{"formula": "chalcostibite CuSbS2", "xc": "PET-MAD-S 1.6 (machine-learned potential)", "volume of the unit cell [Å³]": 335.0, "number of atoms in the cell": 16}
{"formula": "CoNiS2", "sg": "P-4m2", "xc": "r²SCAN+rVV10", "remark": "not the ground state", "volume of the unit cell [Å³]": 64.57, "number of atoms in the cell": 4}
{"formula": "GaAcBaO4", "sg": "I4mm", "xc": "r²SCAN", "volume of the unit cell (14 atoms) [Å³]": 206.1}
{"formula": "Hf2N2O", "sg": "P-3m1", "xc": "SevenNet-0 (machine-learned potential)", "volume of the unit cell (Z = 1) [Å³]": 59.96}
{"formula": "Y2Te4O11", "sg": "C2/c", "xc": "r²SCANh", "volume of the unit cell (Z = 4) [Å³]": 983.3, "volume per atom [Å³]": 14.46}
{"formula": "DyRh3C", "sg": "Pm-3m", "xc": "GGA-PBEsol", "volume of the unit cell [Å³]": 69.91, "number of atoms in the cell": 5}
{"formula": "NiAl", "sg": "R-3m", "xc": "EAM (force field)", "remark": "doubtful: it relaxed to a cell whose proportions differ from the given one's by over 8%", "volume of the unit cell (hexagonal axes) [Å³]": 82.87, "number of atoms in the cell": 6}
{"formula": "ε-TiH2", "xc": "GGA-PBE", "volume of the unit cell [Å³]": 42.97, "number of formula units Z": 2}
{"formula": "AlCo2Ta2Sb", "sg": "I-42d", "xc": "GGA-PBEsol", "volume of the unit cell (24 atoms) [Å³]": 388.8, "volume per atom [Å³]": 16.20}
{"formula": "Mo3PbC2Ge2", "sg": "Cmm2", "xc": "GGA-PBE", "volume of the unit cell [Å³]": 303.3, "number of atoms in the cell": 16}
{"formula": "SrBa2SO6", "sg": "Fm-3m", "xc": "r²SCAN", "volume of the unit cell [Å³]": 548.0, "number of atoms in the cell": 40, "volume per atom [Å³]": 13.70}
{"formula": "MgSe2", "sg": "Pnnm", "xc": "r²SCAN+D3(BJ)-ATM", "volume of the unit cell [Å³]": 137.2, "number of formula units Z": 2, "volume per atom [Å³]": 22.86}
{"formula": "Bi3BaK2O9", "sg": "P-3m1", "xc": "r²SCAN", "volume of the unit cell [Å³]": 228.8, "number of atoms in the cell": 15}
{"formula": "GeTeO4", "sg": "P21/m", "xc": "r²SCAN+D4", "volume of the unit cell (12 atoms) [Å³]": 172.9}
{"formula": "CoCaO3", "sg": "P21/m", "xc": "r²SCAN+U", "volume of the unit cell (Z = 2) [Å³]": 99.60, "volume per atom [Å³]": 9.960}
{"formula": "HeCs2SiF6", "sg": "Immm", "xc": "r²SCAN0", "volume of the unit cell (Z = 2) [Å³]": 388.2}